Calculated properties

formula & symmetry & case & method & remark & result \\
\hline
TiCrP & #189 & - & r²SCAN & - & principal EFG component Vzz at the Ti site 2.28 ×10²¹ V/m²; Ti-site field-gradient asymmetry parameter 0.73; size of the Ti NMR quadrupolar coupling CQ 13.6 MHz; highest nuclear quadrupole resonance frequency of titanium 2.76 MHz; principal EFG component Vzz at the Cr site 2.99 ×10²¹ V/m²; Cr-site field-gradient asymmetry parameter 0.13 \\
BaSrMg2O8 & #5 & 2/2 superlattice & HSE & - & me* 1.29 m0 \\
DyNiBi & F-43m & (100) surface, ending in Ni over DyBi & r²SCAN & - & electron work function 3.4 eV \\
CdBe2Se3 & #36 & temperature: 300 & r2SCAN+rVV10 & - & max. principal κL (300 K, BTE, r2SCAN) 12.32 W m-1 K-1; average lattice thermal conductivity κL at 300 K without isotope scattering (Boltzmann transport equation, r2SCAN) 11.49 W m-1 K-1; r2SCAN BTE 4ph share of heat-carrying phonon scattering at T = 300 K 9.5 %; r2SCAN BTE mean free path Λ50 at 50% thermal conductivity accumulation at 300 K 393.2 nm; κ_lat along the a axis at 300 K from the phonon Boltzmann equation in r2SCAN 9.88 W m-1 K-1; b-axis lattice thermal conductivity at 300 K from the Boltzmann transport equation with r2SCAN 10.96 W m-1 K-1 \\
La2MnPt4Sb3 & #115 & - & r²SCAN & - & DOS at the Fermi level 0.42 per eV per atom \\
C15H8O7S & #2 & - & r2SCAN+rVV10 & - & E_f -0.3 eV atom⁻¹ \\
Y8MgS4 & I4/m & - & r2SCAN+rVV10 & - & mean Y Bader volume 23.7 Å^3; mean Mg Bader volume 38.1 Å^3; mean S Bader volume 26.3 Å^3 \\
K3AuH2 & #11 & - & r2SCAN+rVV10 & - & V/N 26 Å^3/atom \\
TiNbMoRu & #216 & - & BEEF-vdW & - & frequency of the lowest Γ-point optical mode (negative values denote imaginary frequencies) 194.9 cm-1 \\
TaNbCrMn & P4mm & - & r²SCAN & metallic, and in good metals electrons carry most of the heat & Pugh's ductility index (B/G) 2.24; longitudinal acoustic velocity 5.64 km s⁻¹; vt 2.98 km s⁻¹; Debye sound velocity vD 3.34 km s⁻¹; Debye temp. 407 K; minimum lattice thermal conductivity κ_min 1.1 W m-1 K-1 \\
Ba2SrGa2Sn2 & #71 & - & r²SCAN & - & reflectivity (450 nm) 47 %; reflectivity (550 nm) 48 %; reflectivity (633 nm) 43 %; reflectivity (650 nm) 43 % \\
Cu7Ag & #123 & - & r²SCAN & - & 400–700 nm absorption cross section per volume of a sphere in water in the small-particle limit 29 μm²/μm³; 700–1350 nm absorption cross section per volume of a sphere in water in the small-particle limit 1.0 μm²/μm³ \\